* LuSAt [Pmmn]: r2SCAN+rVV10 shifted to the HSE06 gap refractive index at 589 nm (along a) 2.55, refractive index at 589 nm (along b) 2.36, refractive index at 589 nm (along c) 2.39
* CsMgAgS2 [Cmme], +1.5% biaxial strain in the (010) plane: r2SCAN+D3(BJ)-ATM+SOC volume 27.5 Å³/atom
* KMoF6 [Immm]: r2SCAN+U other spins edge below the valence band top 2.98 eV, other spins edge above the conduction band bottom 0.53 eV
* molysite (FeCl3) [R-3]: r2SCAN+U+rVV10 rms displacement at 298 K (Fe, c) 0.139 Å, rms displacement at 298 K (Fe, perpendicular to c) 0.116 Å, rms displacement at 298 K (Cl, c) 0.140 Å, rms displacement at 298 K (Cl, perpendicular to c) 0.132 Å